Simulation summary

Ba2HfO6Pb in P4/mmm was studied in SevenNet-0+D3(BJ) (machine-learned potential), where its unit cell volume (Z = 1) equals 153.0 Å³.
Within HSEsol, GePtSe in Pca21 is found to have a unit cell volume of 214.4 Å³ and a number of atoms in the cell of 12.
AsClHfO4 in P-1 was studied in r²SCAN, where its unit-cell volume (Z = 2) equals 237.3 Å³.
Within r2SCAN+U, Li2V3Si3O10 in C2/c is found to have a unit-cell volume (72 atoms) of 780.5 Å³.
BiHg4In2SbSr2 in Cm was studied in GGA-PBEsol, where its unit cell volume (20 atoms) equals 553.6 Å³.
Within r²SCAN, MgN2Ti in R-3m is found to have a unit-cell volume (hexagonal axes) of 117.2 Å³ and a number of formula units Z of 3.
Within GGA-PBEsol, PuZn2 in Fd-3m is found to have a unit-cell volume of 427.1 Å³ and a number of formula units Z of 8.
AlGaNSb in Pmn21 was studied in GGA-PBEsol, where its cell volume V (Z = 2) equals 143.2 Å³.
Within r²SCAN, A15 Mo3Sn in Pm-3n is found to have a volume of the conventional unit cell (Z = 2) of 132.1 Å³ and a volume per atom of 16.51 Å³.
Within GFN1-xTB (tight binding), In6BAs7 in R3m is found to have a volume of the unit cell (hexagonal axes) of 1087 Å³, a number of formula units Z of 3 and a volume per atom of 25.88 Å³.
ilmenite CdO3Sn in R-3 was studied in rev-vdW-DF2, where its conventional cell volume (hexagonal axes) equals 396.3 Å³ and its number of formula units Z equals 6.
Within rev-vdW-DF2, AsW in I41md is found to have a unit-cell volume of 132.2 Å³ and a number of formula units Z of 4.
Mo2O12Y5 in C2/m was studied in SevenNet-0 (machine-learned potential), where its unit cell volume (38 atoms) equals 518.7 Å³.
NbO6PbSnZr in Imm2 was studied in r²SCAN, where its unit-cell volume (Z = 2) equals 282.8 Å³.
Within GGA-PBEsol, Al5N6Y in P3m1 is found to have a conventional cell volume of 138.3 Å³ and a number of formula units Z of 1.
Within r²SCAN, BaSiSr in P42/mmc is found to have a conventional cell volume of 240.3 Å³, a number of formula units Z of 2 and a volume per atom of 40.05 Å³.
Within GGA-PBE, BeSeTeZn in P3m1 is found to have a unit-cell volume of 92.67 Å³ and a number of atoms in the cell of 4.
Ba2Au5As3 in P-4m2 was studied in r²SCAN, where its volume of the unit cell equals 240.8 Å³ and its number of formula units Z equals 1.
BaPtGe2 in Cmcm was studied in r²SCAN, where its cell volume equals 375.4 Å³ and its number of formula units Z equals 4.
Within GGA-PBEsol, BaYAgSTe2 in Cmcm is found to have a unit-cell volume of 671.0 Å³ and a number of formula units Z of 4.
Ca2Hf2ZrO8 in C2/m was studied in GGA-PBEsol, where its unit-cell volume equals 362.5 Å³ and its number of atoms in the cell equals 26.
Within r2SCAN+U, CuO7Ta2Zn in Pc is found to have a unit cell volume of 495.4 Å³, a number of atoms in the cell of 44 and a volume per atom of 11.26 Å³.
Within HSE06, MoN6Nb2Zr3 in P3m1 is found to have a unit cell volume (Z = 1) of 131.9 Å³ and a volume per atom of 10.99 Å³.
TaPd in P4/mmm was studied in r²SCAN, where its cell volume V (Z = 1) equals 32.09 Å³.
YAg2In4 in P4/mmm was studied in r²SCAN, where its volume of the conventional unit cell equals 162.7 Å³ and its number of formula units Z equals 1.
KCdP in Pnma was studied in HSEsol, where its unit-cell volume (Z = 4) equals 277.3 Å³.
In4PAsSb2 in Cm was studied in GGA-PBEsol, where its conventional cell volume equals 487.7 Å³ and its number of formula units Z equals 2.
theta-NTa in P-6m2 was studied in GGA-PBEsol, where its unit cell volume equals 21.26 Å³, its number of formula units Z equals 1 and its volume per atom equals 10.63 Å³.
Within r2SCAN+U, Cr2F12K4Sc in Imma is found to have a cell volume (Z = 4) of 1145 Å³.
Br2F4MoRb2 in I4/mmm was studied in GGA-PBEsol, where its unit cell volume (18 atoms) equals 426.3 Å³.
Within HSE12s, Sc4In3N7 in R3m is found to have a unit cell volume (hexagonal axes, 42 atoms) of 491.7 Å³.
Within GGA-PBEsol, delafossite LaCuO2 in R-3m is found to have a unit cell volume (hexagonal axes, Z = 3) of 212.1 Å³.